With DFT-r2SCAN, we obtain for AlAgPd₆ [P4/mmm, tetragonal] a perceptual lightness L* of 83, an a* of 0.00, a color parameter b* of 3 and a chroma in the CIE L*a*b* colour space of 3.

With DFT-r2SCAN, we obtain for Mn₃P [I-4, tetragonal] an average QTAIM atomic volume of Mn of 11.9 Å3 and an average QTAIM atomic volume of P of 16.7 Å3.

Calculations on InSe2 [C2/m] with r2SCAN + spin-orbit coupling (remark: The undoped crystal's own electrons and holes change the coefficient by 10 μV/K or more up to 10¹⁸ per cm³ at 600 K and up to 10¹⁹ at 900 K, and the second set's often at heavier doping and lower temperature too. Those values, of which some even have their sign reversed, hang on the gap, and on giving electrons and holes the same relaxation time. r2SCAN usually makes a gap too narrow. HSE06 gives these bands a gap of 0.87 eV) yield an intrinsic thermopower at 300 K of -384 μV/K, an intrinsic thermopower at 600 K of -181 μV/K and an intrinsic thermopower at 900 K of -106 μV/K.

Calculations on the (110) surface of wurtzite-stannite ZnCu₂GeTe₄ with DFT-r2SCAN yield a surface energy γ of 0.24 J m⁻².

With DFT-r2SCAN, we obtain for NbTa₂B₂ [P4/mbm, tetragonal] a magnetization M of 0.00 μB per atom.

Calculations on GeIrO₄ [Cmmm, orthorhombic] with DFT-r2SCAN yield an absorption cross section per particle volume (C_abs/V) for a small sphere immersed in water, 400 to 700 nm of 3.4 μm²/μm³ and an absorption cross section per particle volume (C_abs/V) for a small sphere immersed in water, 700 to 1350 nm of 13 μm²/μm³.

With r2SCAN shifted to the HSE06 gap, we obtain for BiInTa2O8 [P-1] a long-wavelength refractive index of 2.22, a clamped-ion dielectric permittivity ε(∞) of 4.93, a refractive index n (λ = 589 nm) of 2.29, a long-wavelength birefringence of 0.066, a birefringence Δn at 589 nm of 0.072 and an Abbe number of 25.

With DFT-r2SCAN, we obtain for VNbAs₂ [Pnma, orthorhombic] a magnetic ordering temperature in the mean-field approximation of 732 K and a spin-wave bandwidth of 258 meV.

Calculations on GaIr₂Ta [I4/mmm, tetragonal] with DFT-HSE06 yield a V/N of 14.9 Å³ per atom.

With DFT-r2SCAN, we obtain for ZnSiAsP [I212121] a Zn RMS displacement per axis at 298 K of 0.097 Å, a Si RMS displacement per axis at 298 K of 0.079 Å, an As RMS displacement per axis at 298 K of 0.080 Å and a P RMS displacement per axis at 298 K of 0.080 Å.

With r2SCAN+rVV10, we obtain for Au₂BaSbAs [P2₁/m, monoclinic] a D(E_F) with spin-orbit interaction of 0.38 per eV per atom.

Calculations on ErMg (111) [Pm-3m] with a FePt (101) [P4/mmm] overlayer with r2SCAN+rVV10 yield a work of separation (WoS) of 3.20 J m⁻², a minimum interfacial distance of 2.70 Å and a CPD of 1.95 eV.